Calculated properties

orthorhombic Na2AuSb [Cmcm] by HSE06 + SOC => intrinsic conductivity normalised by the relaxation time τ at 300 K 4.7e-05 ×10¹⁸ per Ω m s, intrinsic conductivity normalised by the relaxation time τ at 600 K 0.033 ×10¹⁸ per Ω m s, intrinsic conductivity normalised by the relaxation time τ at 900 K 0.40 ×10¹⁸ per Ω m s
tetragonal LaMg8Ag4 [I4/mmm] by r2SCAN meta-GGA => width of the hyperbolic region 0.00 eV, ⟨ε_2^inter⟩ (800–2500 nm) 47
tetragonal Zn2TiO4 [P4322] by DD-r2SCANH with spin-orbit coupling => calculated band gap 4.82 eV; vs experimental value: Zn2TiO4 (cubic inverse spinel, Fd-3m): optical gap = 3.56 eV (direct Tauc plot, phase assigned within multiphase powder, diffuse reflectance Tauc plot)
hexagonal TmAgSn [P63mc] by r2SCAN meta-GGA => Re ε_r at 633 nm wavelength 16, absorptive part ε_2 of the complex permittivity for 633 nm light 34
orthorhombic KMn2Ti2O7 [Imm2] by HSE06 hybrid DFT => max abs(m) in Mn atomic spheres 3.75 Bohr magnetons
monoclinic VGa [P21/m] by r2SCAN meta-GGA => maximum sphere-projected spin moment 1.69 Bohr magnetons
YCoRuB2 [I-4m2], 99Ru Mössbauer spectrum by r2SCAN meta-GGA => δ(Ru) relative to metallic Ru 0.08 mm/s, Mössbauer quadrupole coupling of ruthenium 1.03 mm/s, zz component of the Ru electric-field-gradient tensor in its principal axis system 13.3 ×10²¹ V/m², η_Q(Ru) 0.00
GdGaGe2O7 [P21/c] by r2SCAN meta-GGA => magnetization M 0.64 μB per atom
CaLa2Cr2Ti2O12 [C2] by r2SCAN+U => maximum sphere-projected spin moment 1.63 Bohr magnetons, ΔE (lowest non-altermagnetic order minus lowest altermagnetic order) -10 meV per magnetic atom
ilmenite-type MgGeO3 [R-3], (01-12)-oriented surface, O-terminated, with O and Mg beneath by r2SCAN meta-GGA => surface energy 1.44 J/m²
low quartz (SiO2), S substituting for O paired with P substituting for Si (S_O–P_Si) by r2SCAN meta-GGA => (2+/1+) thermodynamic transition level above the valence band edge -0.63 eV
tetragonal SrLa4Te5 [I4/mmm] by GGA-PBEsol => mean density of states in a window of roughly ±0.4 eV centred on E_F 0.617 states/eV per atom
orthorhombic MnF5 [Pbcm] by r2SCAN+U+rVV10 => E_above_hull 58 meV per atom, crystal density 3.32 g/cm^3
rhombohedral LaCuO3 by r2SCAN meta-GGA => magnetization M 0.00 μB per atom
monoclinic Cu2NiAsO6 [C2/c] by r2SCAN+U => C11 320 GPa, C12 65.3 GPa, C13 122 GPa, C22 164 GPa, C23 81.6 GPa, C33 313 GPa
monoclinic Cu2ZnSiSe2S2 [C2] by r2SCAN + SOC => intrinsic S(900 K) along the σ_max axis -485 uV/K, 900 K undoped thermopower along the axis of second-highest σ -482 uV/K, Seebeck coefficient α without doping (third most conductive axis, T = 900 K) -485 uV/K
tetragonal Cs3ZnH5 [I4/mcm], Mg substituting for Zn (Mg_Zn) by HSE06 hybrid DFT => (2+/0) thermodynamic transition level above the valence band edge 0.75 eV, (2+/0) thermodynamic transition level below the conduction band edge 2.95 eV
Rb2(OH)Br [P21/m] by HSE06 hybrid DFT => calculated minimum direct band gap 5.07 eV, calculated band gap including spin-orbit coupling 5.05 eV
Mn3WO6 [R3], at 300 K by r2SCAN+U => 50% thermal conductivity accumulation frequency 51 cm⁻¹, 90% thermal conductivity accumulation frequency 145 cm⁻¹
monoclinic CsRbCuBr4 [P21] by r2SCAN+U+rVV10 => E_above_hull 14 meV per atom, crystal density 4.15 g/cm^3
monoclinic MoTe2 [P21/m], for T = 600 K by r2SCAN+rVV10 (remark: metallic, and in good metals electrons carry most of the heat; the lattice part leaves out scattering by electrons, so may be too high) => lattice component of thermal conductivity (κ_l) 3.8 W/m·K, monoisotopic lattice thermal conductivity 3.8 W/m·K, lattice thermal conductivity at a grain size of 100 nm 2.7 W/m·K, lattice thermal diffusivity 2.4 mm²/s, heat capacity at constant volume (C_v) 1.57 MJ/(m³ K), heat-capacity-weighted anharmonic linewidth (% of frequency) 2.1
rhombohedral CdGa4P4S [R3m] by r2SCAN meta-GGA => Δa/a (%) per 1% ΔV/V 0.35, per cent change in c-axis length for a unit-cell volume change of 1 per cent 0.30
tetragonal Sr2CuZn4Si3 [P-4m2] by r2SCAN meta-GGA => ΔH_f -0.31 eV atom⁻¹
Lu2GeMoO8 [I-4] by GGA-PBEsol => m_e* 2.80 mₑ
orthorhombic Cs3TaTe2S2 [Fmm2] by r2SCAN+rVV10 => E_above_hull 40 meV per atom, cohesive energy of the solid 3.99 eV atom⁻¹, crystal density 4.41 g/cm^3, heat of formation with spin-orbit effects included -1.254 eV atom⁻¹
maricite NaFePO4 by r2SCAN+U => phonon free energy F_ph(50 K) 81 meV per atom, phonon free energy F_ph(100 K) 80 meV per atom, phonon free energy F_ph(200 K) 72 meV per atom, phonon free energy F_ph(298 K) 57 meV per atom, phonon free energy F_ph(600 K) -23 meV per atom, phonon free energy F_ph(1000 K) -181 meV per atom
Si(100)–HfSi2 interface, with Zn segregation by r2SCAN meta-GGA => interfacial energy 1.11 J/m²
orthorhombic VRhPt [Amm2] by r2SCAN meta-GGA => Fermi-level DOS including spin-orbit effects 0.80 per eV per atom, E_coh (SOC) 5.51 eV atom⁻¹
orthorhombic Ta3CAs [Cmcm] by r2SCAN meta-GGA => reflectivity at 450 nm 49 %, reflectivity at 550 nm 48 %, reflectivity at 633 nm 52 %, reflectivity at 650 nm 54 %
trigonal NaNi(SO4)2 [P-3] by r2SCAN+U shifted to the HSE06 gap => RI at 589 nm (polarization ⊥ c) 0.63, refractive index for 589 nm light polarised parallel to the c-axis 0.47
orthorhombic Ta5Pd [Cmmm], (010)-oriented surface, 13.5 Å thick layer by r2SCAN meta-GGA => mean density of states in a window of roughly ±0.2 eV centred on E_F 1.041 states/eV per atom
tetragonal Sr6Al7O16F [I-42d], (110)-oriented surface, terminated by O (out of AlO), with half a plane of Al2O4, Al, O, SrO2, Al (out of AlO) and Sr beneath, from the bulk band edges by HSE06 hybrid DFT => surface ionization energy 6.86 eV